## SrH2 (space group P63/mmc)
r²SCAN + spin-orbit coupling results
valence-band spin splitting: 0.00 meV
k-linear spin-splitting coefficient of the valence band: 0.00 eV Å
conduction band spin-splitting energy: 0.00 meV
conduction-band spin-splitting coefficient α: 0.00 eV Å

## SrRhGa4Ge2 (space group P4/mmm)
r2SCAN meta-GGA results
elastic shear modulus: 22.8 GPa
E: 62.4 GPa
ν: 0.37
theoretical density: 6.61 g cm⁻³
bulk modulus: 79.9 GPa
elastic anisotropy index Aᵁ: 0.55

## amorphous antimony-tellurium-selenium (7 at.% Sb, 21 at.% Te and 72 at.% Se)
r²SCAN+rVV10 results
density (d): 4.795 g cm⁻³
E: 14.853 GPa
bond length averaged over all bonds: 2.528 Å

## InCr2S4 (space group Fd-3m)
HSE06 hybrid DFT results
calculated VBM–CBM gap: 0.00 eV

## Bi2O2Te (space group I4/mmm)
HSE03 results
calculated min. direct gap: 1.568 eV

## In4AlN2Sb3 (space group R3m)
SevenNet-l3i5 (machine-learned potential) results
lowest optical-branch frequency at the BZ center (negative for an imaginary mode): 23.52 cm-1

## M'-type LuTaO4, Lu vacancy defect, in the growth that favours it most
r²SCAN with HSE06 band edges results
remark: further charges may be stable
ΔEf(q = -3) with the Fermi energy at the VBM: 10.56 eV

## TaNbO5 (space group Pmc2_1)
HSE06 hybrid DFT results
calculated VBM–CBM gap: 3.23 eV

## NaBiO3 (space group R3c)
r2SCAN meta-GGA results
bulk modulus: 108 GPa

## wurtzite-stannite Cu2MgSiS4, Mg on the Si site, in the growth that favours it most
r²SCAN with HSE06 band edges results
formation energy (EF = Eg/2): 1.18 eV

## Ba3Ga4Ge2 (space group C2/m)
r2SCAN meta-GGA results
g(EF): 0.39 per eV per atom

## Ca2Pd5Sn3 (space group Cmc21)
r2SCAN meta-GGA results
mean Bader basin volume V_Bader of Ca: 13.4 Å^3
mean Bader basin volume V_Bader of Pd: 22.1 Å^3
mean Bader basin volume V_Bader of Sn: 21.1 Å^3